Simulation summary

trigonal cesium hexafluorohafnate (Cs₂HfF₆) (P3̄m1) by B3LYP -> volume of the conventional unit cell 190.5 Å³, number of atoms in the cell 9
B2NP (R3m) by LDA -> volume of the conventional unit cell (hexagonal axes) 102.3 Å³, number of formula units Z 3
monoclinic La1 S4 V1 (P2/m) by PBE+D3(BJ) -> volume of the conventional unit cell (Z = 1) 116.4 Å³
δ-tungsten mononitride by r²SCAN -> volume of the conventional unit cell (2 atoms) 20.36 Å³, volume per atom 10.18 Å³
orthorhombic B1 Ca1 F5 (Pmn2₁) by WC -> volume of the conventional unit cell (Z = 2) 149.0 Å³, volume per atom 10.64 Å³
monoclinic Na2 O6 Ru1 Ta1 (P2₁/c) by r²SCAN -> volume of the conventional unit cell 223.4 Å³, number of formula units Z 2, volume per atom 11.17 Å³
monoclinic F4 Ga2 Te1 (P2₁/c) by r²SCAN+rVV10 -> volume of the conventional unit cell 481.0 Å³, number of formula units Z 4
AuAg4Sn (C2/m) by HSE06 -> volume of the conventional unit cell (12 atoms) 222.6 Å³
MoAu2 (Fd-3m) by EAM (force field) -> volume of the conventional unit cell 410.8 Å³, number of atoms in the cell 24
orthorhombic Al1 Pt1 Sr2 (Amm2) by PBEsol -> volume of the conventional unit cell 231.1 Å³, number of atoms in the cell 8
LiGa2ZrTa3O13 (P21) by HSE06 -> volume of the conventional unit cell 441.2 Å³, number of atoms in the cell 40, volume per atom 11.03 Å³
triclinic (C₃H₃N₃)₂(I₂) (P1̄) by r²SCAN -> volume of the conventional unit cell 318.4 Å³, number of atoms in the cell 20
2H-copper indium oxide (P6₃/mmc) by revPBE+D3(BJ) -> volume of the conventional unit cell 111.5 Å³, number of atoms in the cell 8
orthorhombic Ba1 O3 Sn2 (Imma) by r²SCAN -> volume of the conventional unit cell (24 atoms) 516.5 Å³
tetragonal Hf1 N5 Nb4 (I4/m) by SevenNet-l3i5 (machine-learned potential) -> volume of the conventional unit cell 224.1 Å³, number of formula units Z 2
trigonal Co1 Li1 Se2 (P3̄m1) by r²SCAN -> volume of the conventional unit cell 66.40 Å³, number of formula units Z 1, volume per atom 16.60 Å³
NaYS2 (R-3m) by PET-OMat-S (machine-learned potential) -> volume of the conventional unit cell (hexagonal axes) 275.4 Å³, number of atoms in the cell 12, volume per atom 22.95 Å³
cubic Ti1 Zr3 (Pm3̄m) by PBEsol -> volume of the conventional unit cell 83.47 Å³, number of formula units Z 1, volume per atom 20.87 Å³
tetragonal Bi1 Li1 Sr1 (P4/nmm) by HSE12 -> volume of the conventional unit cell (Z = 2) 175.2 Å³
rhombohedral Cd1 Hg4 S4 Te1 (R3m) by Stillinger-Weber (force field) -> volume of the conventional unit cell (hexagonal axes) 795.2 Å³, number of formula units Z 3
orthorhombic Br3 Cl1 Ge1 Rb2 (Immm) by HSE06 -> volume of the conventional unit cell (Z = 2) 501.1 Å³
tetragonal Ag1 Al1 Ga4 Se8 (P4̄2m) by HISS+SOC -> volume of the conventional unit cell 348.8 Å³, number of formula units Z 1
hcp indium (P6₃/mmc) by LDA -> volume of the conventional unit cell 49.63 Å³, number of atoms in the cell 2, volume per atom 24.82 Å³
tetragonal Al4 La2 Mg1 Zn3 (P4̄m2) by r²SCAN -> volume of the conventional unit cell 208.0 Å³, number of formula units Z 1